DFT results

| Formula | Space group | Theory | Remark | Total spin moment per formula unit [μB] |
|---|---|---|---|---|
| LiLa4NiO8 | No. 65 | DFT-HSE06 | - | 0.00 |
| Pb2AlO2(AsO4) | No. 31 | DFT-r2SCAN | - | 0.00 |
| Ba16Al31SbO64 | P1 | DFT-r2SCAN | - | 0.00 |
| Ti3GaC4 | No. 221 | DFT-r2SCAN | - | 0.00 |
| Sc6In3Al | P21/m | DFT-r2SCAN | - | 0.00 |
| TiMnFePt | No. 216 | DFT (LDA) | another spin order may be lower | 4.88 |
| Ti5NbN4 | No. 47 | DFT-r2SCAN | the magnetic order is undecided | 0.36 |
| Zn4As2Se | No. 137 | r2SCAN+rVV10 | - | 0.00 |